r2SCAN meta-GGA predicts that the thallium indium sulfide TlInS in C2/m has a volume of the conventional unit cell (Z = 4) of 341.2 Å³.

OFR2 predicts that the strontium silver gallium germanide SrAgGaGe₂ in I4̄m2 has a unit-cell volume (10 atoms) of 211.6 Å³ and a volume per atom of 21.16 Å³.

GGA-PBEsol predicts that InAg2Sb in R-3m has a unit cell volume (hexagonal axes) of 256.8 Å³, a number of formula units Z of 3 and a volume per atom of 21.40 Å³.

revPBE+D3(BJ) predicts that Al2NP in R3m has a unit-cell volume (hexagonal axes, 12 atoms) of 173.5 Å³.

SevenNet-l3i5 (machine-learned potential) gives ordered Al₄.₅In₁.₅N in P3̄m1 a volume of the unit cell of 246.8 Å³ and a number of atoms in the cell of 14.

GGA-PBE gives W in Im3̄m a conventional cell volume (2 atoms) of 32.20 Å³.

r2SCAN meta-GGA gives MnCo5Ga4 in C2/m a unit cell volume (20 atoms) of 235.0 Å³ and a volume per atom of 11.75 Å³.

r2SCAN meta-GGA gives the strontium titanium tin oxide Sr₂TiSnO₆ in Fm3̄m a unit-cell volume (Z = 4) of 506.0 Å³.

r²SCAN+U gives Cu₃K₂O₁₂Se₄ in C2/m a unit-cell volume of 594.3 Å³ and a number of atoms in the cell of 42.

DFT-LDA gives Bi₂Cl₂STe in P3m1 a unit cell volume of 171.4 Å³ and a number of atoms in the cell of 6.

r2SCAN meta-GGA gives InCu7O4 in C2/m a unit cell volume of 339.3 Å³ and a number of formula units Z of 2.

PBEsol+D3 predicts that Si3C2Ge in I-4m2 has a unit cell volume of 157.1 Å³, a number of formula units Z of 2 and a volume per atom of 13.09 Å³.

r2SCAN meta-GGA gives the cesium lithium silicide Cs₃LiSi₅ in P4mm a volume of the conventional unit cell (9 atoms) of 356.6 Å³.

DFT-LDA predicts that ZrV2C2 in R-3m has a cell volume V (hexagonal axes, 15 atoms) of 170.5 Å³.

GGA-PBE predicts that the zirconium nickel copper arsenide ZrNiCuAs₂ in P3m1 has a volume of the conventional unit cell of 84.40 Å³ and a number of formula units Z of 1.

MACE-MPA-0 (machine-learned potential) gives C₄SiTiV₂ in P3m1 a cell volume V (8 atoms) of 93.54 Å³ and a volume per atom of 11.69 Å³.

r²SCAN+D4 gives B₂CNi₂Y in I4/mmm a unit cell volume (12 atoms) of 127.7 Å³.

r2SCAN meta-GGA gives the calcium silver copper oxide CaAgCu₄O₈ in I4̄ a cell volume of 301.6 Å³ and a number of formula units Z of 2.

GGA-PBEsol gives L10 FePd a volume of the conventional unit cell (2 atoms) of 26.49 Å³ and a volume per atom of 13.24 Å³.

GGA-PBEsol gives MgAu₂ZnGa intermetallic in P3m1 a unit cell volume (Z = 1) of 90.16 Å³.

GGA-PBEsol predicts that Zn2SiO4-III in Pnma has a conventional cell volume of 346.9 Å³ and a number of formula units Z of 4.

GGA-PBEsol gives the platinum palladium arsenide PtPd₃As in C2/m a cell volume V (20 atoms) of 313.5 Å³ and a volume per atom of 15.68 Å³.

r2SCAN meta-GGA predicts that Ti₄PdZn₅ intermetallic in P4/mmm has a unit cell volume (Z = 1) of 150.7 Å³.

r²SCAN+rVV10 predicts that the cesium actinium copper selenide CsAc₂CuSe₄ in I4̄2d has a unit cell volume of 943.4 Å³, a number of formula units Z of 4 and a volume per atom of 29.48 Å³.

r2SCAN meta-GGA predicts that AlTiPt₆ intermetallic in P4/mmm has a volume of the conventional unit cell of 119.1 Å³, a number of atoms in the cell of 8 and a volume per atom of 14.88 Å³.

r2SCAN meta-GGA predicts that PdSe₃Te₂ in Pm has a conventional cell volume of 153.8 Å³ and a number of formula units Z of 1.

HSE06 hybrid DFT predicts that thortveitite-type Ca2As2O7 in C2/m has a volume of the unit cell of 318.8 Å³ and a number of atoms in the cell of 22.

GGA-PBEsol predicts that ordered Al₀.₆In₀.₄P₀.₄Sb₀.₆ in Cm has a unit cell volume (20 atoms) of 549.5 Å³.

SOGGA predicts that Au₆In intermetallic in P4/mmm has a conventional cell volume of 129.7 Å³ and a number of atoms in the cell of 7.

r2SCAN meta-GGA predicts that the manganese lead antimonide Mn₄PbSb₃ in P6̄m2 has a unit-cell volume of 176.2 Å³ and a number of formula units Z of 1.

PET-OMAD-S (machine-learned potential) gives BCuSSe in Cc a cell volume V (Z = 4) of 241.1 Å³ and a volume per atom of 15.07 Å³.

GGA-PBEsol predicts that LaAc in P4/mmm has a unit cell volume (Z = 1) of 75.49 Å³ and a volume per atom of 37.74 Å³.